## rhombohedral Cr4V3 (R-3, #148)
MACE-MPA-0 (machine-learned potential) results
volume of the unit cell (hexagonal axes, 42 atoms): 519.9 Å³

## tetragonal TaRbFr2Te4 (I-42m, #121)
r²SCAN+rVV10 results
volume of the conventional unit cell: 746.6 Å³
number of atoms in the cell: 16

## tetragonal Al4Cu5W (P4/mmm, #123)
SevenNet-l3i5 (machine-learned potential) results
remark: doubtful: it relaxed to a cell whose proportions differ from the given one's by over 8%
unit cell volume (10 atoms): 135.3 Å³

## cubic GaIrSc2 (Fm-3m, #225)
PET-OMAD-S (machine-learned potential) results
unit-cell volume (16 atoms): 273.6 Å³